DFT results

With r²SCAN, we obtain for In1 Pd5 Se1 (space group P4/mmm) a lowest principal value of ρe-ph at room temperature from the r2SCAN functional of 26.28 micro-ohm cm, a r2SCAN electrical resistivity anisotropy ratio (max/min) of 1.4, a phonon-limited resistivity at 77 K from the Ziman formula (r2SCAN) of 6.03 micro-ohm cm, a phonon-limited temperature coefficient of resistivity α (r2SCAN, 300 K) of 0.35 % per K, a Drude transport lifetime τtr at room temperature of 13.0 fs and a Drude plasma frequency calculated with r2SCAN of 3.40 eV. With r²SCAN, we obtain for Ir1 Li2 Sn1 (space group F4̄3m) a lowest principal value of ρe-ph at room temperature from the r2SCAN functional of 9.13 micro-ohm cm, a r2SCAN electrical resistivity anisotropy ratio (max/min) of 1, a phonon-limited resistivity at 77 K from the Ziman formula (r2SCAN) of 1.62 micro-ohm cm, a phonon-limited temperature coefficient of resistivity α (r2SCAN, 300 K) of 0.37 % per K, a Drude relaxation time at room temperature (r2SCAN) of 11.7 fs and a Drude plasma frequency calculated with r2SCAN of 6.76 eV. Calculations on Ca2 H4 Ir1 (space group I4/mmm) with r²SCAN yield a lowest principal value of ρe-ph at room temperature from the r2SCAN functional of 30.90 micro-ohm cm, a r2SCAN electrical resistivity anisotropy ratio (max/min) of 1.24, a phonon-limited resistivity at 77 K from the Ziman formula (r2SCAN) of 3.45 micro-ohm cm, a phonon-limited temperature coefficient of resistivity α (r2SCAN, 300 K) of 0.458 % per K, a Drude relaxation time at room temperature (r2SCAN) of 17.3 fs and a Drude plasma frequency calculated with r2SCAN of 2.93 eV. With r²SCAN, we obtain for Pd2 Sn1 Y1 (space group Fm3̄m) a lowest principal value of ρe-ph at room temperature from the r2SCAN functional of 100.78 micro-ohm cm, a r2SCAN electrical resistivity anisotropy ratio (max/min) of 1, a phonon-limited resistivity at 77 K from the Ziman formula (r2SCAN) of 24.66 micro-ohm cm, a phonon-limited temperature coefficient of resistivity α (r2SCAN, 300 K) of 0.336 % per K, a Drude relaxation time at room temperature (r2SCAN) of 2.3 fs and a Drude plasma frequency calculated with r2SCAN of 4.56 eV.